First-principles data

CoSr₂BaO₅ (I4/mcm, tetragonal) by r2SCAN+U → magnetic moment 0.00 μB per formula unit
hexagonal Gd₂O₃ by LDA (VWN) (remark: other calculations of this phase find no net moment) → magnetic moment 14.0 μB per formula unit
AlCu₂BSe₄ (I4̄, tetragonal) by r2SCAN+rVV10 → magnetic moment 0.00 μB per formula unit
Ga₂Zn₂SrBa₂ (R3̄m, rhombohedral) by r2SCAN+rVV10 → magnetic moment 0.30 μB per formula unit
Bi₂Tl (Cmmm, orthorhombic) by DFT (PBEsol) → magnetic moment 0.00 μB per formula unit
PdNiFe₂ (Pmma, orthorhombic) by r2SCAN meta-GGA → magnetic moment 7.2 μB per formula unit
Bi2RuFeO6 (R3) by HSEsol (remark: not the ground state) → magnetic moment 2.0 μB per formula unit
Ni₂Pt₃Pd₃Co₄ (P1, triclinic) by r2SCAN meta-GGA (remark: another spin order may be lower) → magnetic moment 11.70 μB per formula unit
V₃Ti₂CN₄ (P6̄m2, hexagonal) by MS-PBEl (remark: another spin order may be lower) → magnetic moment 1.21 μB per formula unit
GaNb2VO8 (P21212) by r2SCAN meta-GGA → magnetic moment 0.00 μB per formula unit
Re2Os3Ag (P-6m2) by r2SCAN+rVV10 → magnetic moment 0.00 μB per formula unit
RhZnSr₂O₆ (R3̄, rhombohedral) by r2SCAN meta-GGA → magnetic moment 0.00 μB per formula unit